compound; symmetry; system; functional; remark; result; observed
trigonal S (elemental sulfur); P3221; -; r2SCAN+rVV10; -; "Pugh ratio (K/G) 1.69; vl 3.86 km/s; speed of sound (transverse waves) 2.22 km/s; average acoustic velocity 2.46 km/s; Debye temperature TD 255 K; κ_min 0.56 W m⁻¹ K⁻¹"; S (Fddd): Debye temperature = 174 K (calorimetric, from T-cubed law below 20 K)
spinel Cu2GeO4; I41/amd; -; r2SCAN; -; "temperature derivative of thermal pressure in the a direction at room temperature 2.4 MPa/K; ∂Pb/∂T at constant strain at room temperature 2.4 MPa/K; thermal pressure slope ∂Pth/∂T along c at room temperature 1.7 MPa/K"; -
monoclinic BiScO4; P2/c; -; HSE06; -; "computed smallest direct band-gap energy Eg,dir 2.65 eV; computed E_gap with SO coupling 2.67 eV"; -
Sr2FeSbO6; I4/m; -; r2SCAN+U shifted to the HSE06 gap; -; "refractive index perpendicular to the c axis at 589 nm 2.07; c-axis refractive index at 589 nm 2.09"; -
trigonal NpRh3Zn2; P-3m1; -; r2SCAN; -; "reflectivity (450 nm) 53 %; reflectivity (550 nm) 55 %; reflectivity (633 nm) 54 %; reflectivity (650 nm) 54 %"; -
rhombohedral In6AsO12; R-3; -; r2SCAN; -; "single-axis rms displacement u_rms (In, 0 K) 0.036 angstrom; single-axis rms displacement u_rms (As, 0 K) 0.035 angstrom; single-axis rms displacement u_rms (O, 0 K) 0.056 angstrom"; -
monoclinic ScInSb2; P2/m; -; r2SCAN+rVV10; -; enthalpy of formation -0.4 eV atom⁻¹; -
CoPd4Cu; P4/mmm; -; r2SCAN; -; "lightness (L*) 86; CIELAB a* -1; CIE 1976 b* coordinate 6; CIELAB chroma 6"; -
tetragonal Ca4LaAu5; P4/mmm; -; r2SCAN; -; density of states at the Fermi energy including spin-orbit interaction 0.67 per eV per atom; -
Y2CrSbO7; Imma; -; r2SCAN+U; -; "rms displacement of Sb along the a axis at 298 K 0.048 angstrom; square root of the b-axis mean-square displacement of Sb at 298 K 0.047 angstrom; 298 K rms displacement ⟨u_c²⟩^(1/2) of antimony atoms 0.049 angstrom; rms displacement of O along the a axis at 298 K 0.071 angstrom; square root of the b-axis mean-square displacement of O at 298 K 0.072 angstrom; 298 K rms displacement ⟨u_c²⟩^(1/2) of oxygen atoms 0.071 angstrom"; -
cubic ScMgAgGa; F-43m; -; r2SCAN; -; "reflectivity (450 nm) 46 %; reflectivity (550 nm) 46 %; reflectivity (633 nm) 48 %; reflectivity (650 nm) 50 %"; -
orthorhombic TaW5; Cmmm; -; r2SCAN; -; "ħω_p 6.23 eV; RMS Fermi velocity 8.29 ×10⁵ m/s; ρ0 × λ 11.7 ×10⁻¹⁶ Ω m²; minimum plasma energy ħω_p 6.11 eV; largest principal plasma frequency 6.31 eV; electrical resistivity times electron mean free path (ρ·λ) for transport along the best axis 11.3 ×10⁻¹⁶ Ω m²"; -
cubic scandium sesquioxide; -; vacancy–Zr defect pair (V_O–Zr_Sc); HSE06; -; "(+3/+2) charge transition level above the VBM 3.01 eV; (+3/+2) charge transition level below the CBM 2.69 eV; (+2/+1) charge transition level above the VBM 3.67 eV; (+2/+1) charge transition level below the CBM 2.02 eV; (+1/0) charge transition level above the VBM 4.88 eV; donor ionization energy (+1/0) 0.82 eV"; -
cubic W6Co6C; Fd-3m; -; r2SCAN; -; "density of states at the Fermi energy including spin-orbit interaction 0.76 per eV per atom; cohesive energy Ec including the spin-orbit interaction 6.21 eV atom⁻¹"; -
tetragonal Ba2HfO4; I4/mmm; N atom occupying an O lattice site, 4c (0, 0.5, 0); HSE06; -; "acceptor ionization energy (0/−1) 1.89 eV; (0/−1) charge transition level below the CBM 2.97 eV"; -
tetragonal MgAl2SiN4; I-42m; C atom occupying a N lattice site; r2SCAN with HSE06 band edges; -; "unpaired-electron count n_unp at a net charge of +2 1; unpaired-electron count n_unp at a net charge of +1 0.00; unpaired-electron count n_unp at a net charge of 0 1; unpaired-electron count n_unp at a net charge of -1 0.00"; -
K3Ba2UTe6; C2/m; -; r2SCAN+rVV10; -; average electron effective mass 5.00 m0; -
tetragonal Ag3F4; I-42d; -; r2SCAN; -; minimum silver–fluorine bond distance d_min 2.15 angstrom; -
Na2Pd2USe4; C2/m; -; r2SCAN; -; "minimum palladium–selenium bond distance d_min 2.49 angstrom; minimum uranium–selenium bond distance d_min 2.79 angstrom; minimum sodium–selenium bond distance d_min 3.06 angstrom"; -
Sr2MgCd3Sb2Bi2; Cm; -; AM05; doubtful: it includes the strain energy of another functional's geometry; alloy formation enthalpy from the P3m1 parent compounds SrMg2SbBi and SrCd2SbBi -2.888 meV per atom; -
melt-quenched amorphous gallium-germanium-tellurium (30 at.% Ga, 37 at.% Ge and 33 at.% Te); -; -; r2SCAN with HSE06's shift; "a learned potential made the glass; this method failed a lab check: Tauc gap, between like materials"; computed Tauc optical gap 0.726 eV; -
orthorhombic Rb2CdInBr5; Cmc21; -; r2SCAN+rVV10; -; enthalpy of formation -1.3 eV atom⁻¹; -
monoclinic TiGeO4; P21/c; Pm atom occupying a Ti lattice site, at the chemical potential limit most favorable to the defect; r2SCAN with HSE06 band edges; further charges may be stable; "defect formation energy of the +1 charge state for EF at the valence band edge 5.25 eV; defect formation energy of the 0 charge state for EF at the valence band edge 4.31 eV; defect formation energy of the -1 charge state for EF at the valence band edge 4.84 eV"; -
trigonal Sr3Ga3TaSi2O14 (strontium tantalum gallium silicate); P321; -; r2SCAN; -; "electron density-of-states effective mass 0.72 m0; effective density of states in the conduction band at room temperature 1.5e+19 per cm³; ΔE to next CB 0.74 eV; effective mass of holes 5.6 m0; hole DOS effective mass 13 m0; VB effective density of states at room temperature 1.2e+21 per cm³"; -
orthorhombic K5AuO2I2; Pbam; -; HSE06; -; computed band gap Eg 3.5 eV; -
hexagonal IrZn15; P-6m2; -; r2SCAN; -; ρλ product along the least favorable axis 14.5 ×10⁻¹⁶ Ω m²; -
orthorhombic BaV2O6 (barium metavanadate); C222; free carriers (electrons); HSE06 + spin-orbit coupling; -; "(S²σ/τ)_max at room temperature 10 ×10¹⁰ W/(m K² s); (S²σ/τ)_max at T = 600 K 17 ×10¹⁰ W/(m K² s); (S²σ/τ)_max at T = 900 K 18 ×10¹⁰ W/(m K² s)"; -
R-diniobium pentoxide; -; -2% axial strain in the [010] direction; G0W0+BSE; -; "Eb (lowest direct exciton) 0.874 eV; index of refraction n at a wavelength of 589 nm accounting for electron-hole attraction 2.237"; unstrained Nb2O5 (B, C2/c): refractive index = 2.64 (at 632.8 nm)
YScHfSe5; C2/m; -; r2SCAN+rVV10; -; enthalpy of formation -1.9 eV atom⁻¹; -
triclinic La2MgMoO6; P-1; -; HSE06; -; "electronic dielectric constant 4.62; refractive index 2.15; refractive index anisotropy (Δn) 0.064; reflectance R (hν < Eg) 0.133; electronic part of the polarisability (αel) 16.6 Å³ per formula unit"; -
monoclinic Pr2Cd3Sb4; Cm; spin-restricted; r2SCAN+rVV10; 4f levels left out; computed band gap Eg 0.0 eV; -
orthorhombic LiMnBiO; Pmma; -; PBEsol; -; "R(589 nm) 48.34 %; index of refraction at 589 nm 2.986; extinction coefficient κ (λ = 589 nm) 2.689; index of refraction at 193 nm 1.466; extinction coefficient κ (λ = 193 nm) 1.511"; -